Calculated properties

1. Mn1 Mo1 Ti1 W1 (F-43m): r2SCAN d<sub>NN</sub>(Ti–Mn) 2.66 Å, d<sub>NN</sub>(Ti–Mo) 2.66 Å, d<sub>NN</sub>(W–Mo) 2.66 Å
2. Ga1 Mg1 Y1 Zn1 (F-43m): r2SCAN d<sub>NN</sub>(Mg–Zn) 2.96 Å, d<sub>NN</sub>(Y–Ga) 2.96 Å, d<sub>NN</sub>(Y–Zn) 2.96 Å